Computed values

## orthorhombic MnFePd₃Ni₃ [Amm2]
PW91 results
remark: another spin order may be lower
net moment: 9.44 μB/formula unit

## tetragonal UPd₂Si₂ [I4/mmm]
PBEsol+SOC results
total magnetic moment per formula unit: 0.00 μB

## PbVO2H [P4/mmm]
AM05 results
remark: not the ground state
total magnetization: 0.92 μB per formula unit

## tetragonal Fe₇Sn [I4/mmm]
r²SCAN results
remark: another spin order may be lower
net moment per formula unit: 18.18 μB

## cubic Sc₄S₃ [Pm3̄m]
r²SCAN results
net magnetic moment: 0.00 μB/formula unit

## orthorhombic NdOCl (neodymium oxide chloride) [Cmme]
GGA-PBE results
magnetic moment: 0.00 μB/formula unit

## KAlTe2 [I4/mcm]
r2SCAN+rVV10 results
total magnetic moment per formula unit: 0.00 μB

## LiHg2InS4 [I-42m]
HSE results
net magnetic moment: 0.00 μB per formula unit

## monoclinic LiInSeS [C2/m]
r2SCAN+rVV10 results
magnetic moment: 0.00 μB/formula unit

## MgZnV2O6 [Amm2]
DFT-LDA results
remark: another spin order may be lower
magnetic moment per formula unit: 2.0 μB

## monoclinic Cs₂Ni₂O₃ [P2₁/c]
r²SCAN results
magnetic moment: 0.00 μB/formula unit

## tetragonal V₄CoRu₅ [P4/mmm]
r²SCAN results
net magnetic moment: 0.95 μB per formula unit

## TbMnO3 [Pnma]
r²SCAN results
remark: 4f moments left out
net moment per formula unit: 0.00 μB

## orthorhombic Y₃Ge₄ [Cmcm]
r2SCAN+rVV10 results
total magnetization per formula unit: 0.00 μ_B

## hexagonal PbMnO₃ (lead manganite) [P6₃mc]
r2SCAN+U results
total magnetization: 0.00 μB per formula unit

## Fe2CoSi [P4/nmm]
r²SCAN results
magnetic moment per formula unit: 5.71 μB